First-principles data

ZrCo<sub>2</sub>P<sub>2</sub> in I4/mmm, #139 by MACE-MPA-0 (machine-learned potential) → volume of the unit cell 126.7 Å³, number of formula units Z 2
In<sub>3</sub>BO<sub>3</sub> in P6<sub>3</sub>/m, #176 by DFT-r2SCAN → unit cell volume (Z = 2) 224.4 Å³
Rh<sub>2</sub>In<sub>2</sub>Sn in P4/mbm, #127 by MACE-MPA-0 (machine-learned potential) → unit cell volume 192.7 Å³, number of atoms in the cell 10, volume per atom 19.27 Å³
AuAgSc2 in Fm-3m by DFT-PBE → volume of the unit cell (Z = 4) 318.8 Å³, volume per atom 19.93 Å³